compound	space group	method	B/G	longitudinal sound velocity [km/s]	transverse speed of sound [km/s]	mean acoustic wave velocity [km/s]	Debye temperature [K]	minimum lattice thermal conductivity [W/mK]
Sc3Cu3Bi4	I-43d	r2SCAN	1.98	3.79	2.08	2.32	248	0.57
C4H22Cl3O10Pr	P-1	r2SCAN+rVV10	2.52	4.47	2.28	2.55	361	1.1